Simulation summary

| crystal | symmetry | functional | result |
|---|---|---|---|
| GaFe₃Ge₂ | P6/mmm, #191 | r2SCAN meta-GGA | energy above the hull (EAH) 1 meV atom⁻¹; E_coh per atom 4.18 eV atom⁻¹; DOS at EF 0.30 per eV per atom; unrenormalised electronic heat capacity coefficient 4.26 mJ/(mol K²); ρ_calc 7.29 g/cm^3 |
| Au₃Y₄Ge | Pmm2, #25 | r2SCAN meta-GGA | energy above the hull (EAH) 22 meV atom⁻¹; E_coh per atom 4.78 eV atom⁻¹; DOS at EF 0.55 per eV per atom; unrenormalised electronic heat capacity coefficient 10.48 mJ/(mol K²); ρ_calc 8.88 g/cm^3; ΔHf (incl. SOC) -0.985 eV atom⁻¹ |
| Sc3HfIn4 | Pmma | r2SCAN meta-GGA | energy above the hull (EAH) 43 meV atom⁻¹; E_coh per atom 3.94 eV atom⁻¹; DOS at EF 0.52 per eV per atom; unrenormalised electronic heat capacity coefficient 9.92 mJ/(mol K²); ρ_calc 7.26 g/cm^3; ΔHf (incl. SOC) -0.443 eV atom⁻¹ |
| Co4GaSb12 | Im-3 | r2SCAN meta-GGA | energy above the hull (EAH) 77 meV atom⁻¹; E_coh per atom 3.15 eV atom⁻¹; DOS at EF 0.37 per eV per atom; unrenormalised electronic heat capacity coefficient 14.8 mJ/(mol K²); ρ_calc 7.78 g/cm^3; ΔHf (incl. SOC) -0.071 eV atom⁻¹ |
| SnGa₄Pd₃La₂ | P4̄m2, #115 | r2SCAN meta-GGA | energy above the hull (EAH) 37 meV atom⁻¹; E_coh per atom 4.29 eV atom⁻¹; DOS at EF 0.52 per eV per atom; unrenormalised electronic heat capacity coefficient 12.4 mJ/(mol K²); ρ_calc 8.08 g/cm^3; ΔHf (incl. SOC) -0.809 eV atom⁻¹ |
| SnZn₃Pt₄Sr₂ | P4̄m2, #115 | r2SCAN meta-GGA | energy above the hull (EAH) 38 meV atom⁻¹; E_coh per atom 4.16 eV atom⁻¹; DOS at EF 0.33 per eV per atom; unrenormalised electronic heat capacity coefficient 7.8 mJ/(mol K²); ρ_calc 10.41 g/cm^3; ΔHf (incl. SOC) -0.733 eV atom⁻¹ |
| Ga₂SrSi₂ | I4/mmm, #139 | r2SCAN meta-GGA | energy above the hull (EAH) 130 meV atom⁻¹; E_coh per atom 3.62 eV atom⁻¹; DOS at EF 0.30 per eV per atom; unrenormalised electronic heat capacity coefficient 3.60 mJ/(mol K²); ρ_calc 4.61 g/cm^3 |
| Y4CuSe2S | P2/m | r2SCAN meta-GGA | energy above the hull (EAH) 31 meV atom⁻¹; E_coh per atom 5.19 eV atom⁻¹; DOS at EF 0.61 per eV per atom; unrenormalised electronic heat capacity coefficient 11.60 mJ/(mol K²); ρ_calc 5.45 g/cm^3 |
| PtYCa | C2/m, #12 | r2SCAN meta-GGA | energy above the hull (EAH) 62 meV atom⁻¹; E_coh per atom 4.82 eV atom⁻¹; DOS at EF 0.90 per eV per atom; unrenormalised electronic heat capacity coefficient 6.36 mJ/(mol K²); ρ_calc 6.14 g/cm^3; ΔHf (incl. SOC) -0.842 eV atom⁻¹ |
| Y₆SbAs₃P₂ | C2/m, #12 | r2SCAN meta-GGA | energy above the hull (EAH) 30 meV atom⁻¹; E_coh per atom 5.29 eV atom⁻¹; DOS at EF 0.09 per eV per atom; unrenormalised electronic heat capacity coefficient 2.5 mJ/(mol K²); ρ_calc 5.22 g/cm^3; ΔHf (incl. SOC) -1.736 eV atom⁻¹ |
| Ga₃PtPdBa | Cmcm, #63 | r2SCAN meta-GGA | energy above the hull (EAH) 100 meV atom⁻¹; E_coh per atom 4.04 eV atom⁻¹; DOS at EF 0.43 per eV per atom; unrenormalised electronic heat capacity coefficient 6.06 mJ/(mol K²); ρ_calc 7.80 g/cm^3; ΔHf (incl. SOC) -0.647 eV atom⁻¹ |
| Sc₃Mg₄Si₈O₂₄ | P2, #3 | r2SCAN meta-GGA | energy above the hull (EAH) 79 meV atom⁻¹; E_coh per atom 6.32 eV atom⁻¹; DOS at EF 0.19 per eV per atom; unrenormalised electronic heat capacity coefficient 17.2 mJ/(mol K²); ρ_calc 3.13 g/cm^3 |
| PdPt2Cu3 | P4/mmm | r2SCAN meta-GGA | energy above the hull (EAH) 24 meV atom⁻¹; E_coh per atom 4.66 eV atom⁻¹; DOS at EF 0.65 per eV per atom; unrenormalised electronic heat capacity coefficient 9.18 mJ/(mol K²); ρ_calc 14.19 g/cm^3; ΔHf (incl. SOC) -0.130 eV atom⁻¹ |
| SnAgCa₃ | Cmcm, #63 | r2SCAN meta-GGA | energy above the hull (EAH) 113 meV atom⁻¹; E_coh per atom 2.95 eV atom⁻¹; DOS at EF 0.39 per eV per atom; unrenormalised electronic heat capacity coefficient 4.55 mJ/(mol K²); ρ_calc 3.84 g/cm^3; ΔHf (incl. SOC) -0.470 eV atom⁻¹ |
| GaAu₅Y₆ | Immm, #71 | r2SCAN meta-GGA | energy above the hull (EAH) 54 meV atom⁻¹; E_coh per atom 4.59 eV atom⁻¹; DOS at EF 0.51 per eV per atom; unrenormalised electronic heat capacity coefficient 14.5 mJ/(mol K²); ρ_calc 9.52 g/cm^3; ΔHf (incl. SOC) -0.893 eV atom⁻¹ |
| V₂CaCs₃O₈ | C2/m, #12 | r2SCAN meta-GGA | energy above the hull (EAH) 63 meV atom⁻¹; E_coh per atom 5.08 eV atom⁻¹; DOS at EF 0.43 per eV per atom; unrenormalised electronic heat capacity coefficient 14.3 mJ/(mol K²); ρ_calc 4.07 g/cm^3 |
| PdRh | R3̄m, #166 | r2SCAN meta-GGA | energy above the hull (EAH) 44 meV atom⁻¹; E_coh per atom 4.73 eV atom⁻¹; DOS at EF 1.75 per eV per atom; unrenormalised electronic heat capacity coefficient 8.24 mJ/(mol K²); ρ_calc 12.14 g/cm^3 |
| SnNb₃C₂ | P6₃/mmc, #194 | r2SCAN meta-GGA | energy above the hull (EAH) 34 meV atom⁻¹; E_coh per atom 6.83 eV atom⁻¹; DOS at EF 0.48 per eV per atom; unrenormalised electronic heat capacity coefficient 6.72 mJ/(mol K²); ρ_calc 8.19 g/cm^3; ΔHf (incl. SOC) -0.530 eV atom⁻¹ |
| PtKF₆ | R3̄, #148 | r2SCAN meta-GGA | energy above the hull (EAH) 0.0 meV atom⁻¹; E_coh per atom 3.41 eV atom⁻¹; DOS at EF 0.76 per eV per atom; unrenormalised electronic heat capacity coefficient 14.32 mJ/(mol K²); ρ_calc 5.03 g/cm^3; ΔHf (incl. SOC) -1.977 eV atom⁻¹ |
| Zn₂Co₄Fe₂C | I4/mmm, #139 | r2SCAN meta-GGA | energy above the hull (EAH) 147 meV atom⁻¹; E_coh per atom 4.29 eV atom⁻¹; DOS at EF 0.26 per eV per atom; unrenormalised electronic heat capacity coefficient 5.49 mJ/(mol K²); ρ_calc 8.21 g/cm^3 |
| MgY₃N | Pm3̄m, #221 | r2SCAN meta-GGA | energy above the hull (EAH) 2 meV atom⁻¹; E_coh per atom 4.60 eV atom⁻¹; DOS at EF 0.78 per eV per atom; unrenormalised electronic heat capacity coefficient 9.25 mJ/(mol K²); ρ_calc 4.36 g/cm^3 |
| Zn₃RuCa₂ | R3̄m, #166 | r2SCAN meta-GGA | energy above the hull (EAH) 0.0 meV atom⁻¹; E_coh per atom 2.74 eV atom⁻¹; DOS at EF 0.46 per eV per atom; unrenormalised electronic heat capacity coefficient 6.54 mJ/(mol K²); ρ_calc 5.62 g/cm^3 |
| PdCuCs₂O₄ | Amm2, #38 | r2SCAN+U | energy above the hull (EAH) 61 meV atom⁻¹; DOS at EF 0.67 per eV per atom; unrenormalised electronic heat capacity coefficient 12.64 mJ/(mol K²); ρ_calc 4.50 g/cm^3 |
| Np₃Rb₄O₁₀ | I4/mmm, #139 | r2SCAN+U | energy above the hull (EAH) 39 meV atom⁻¹; DOS at EF 0.09 per eV per atom; unrenormalised electronic heat capacity coefficient 3.6 mJ/(mol K²); ρ_calc 6.85 g/cm^3; N(EF) including spin-orbit coupling 0.10 per eV per atom |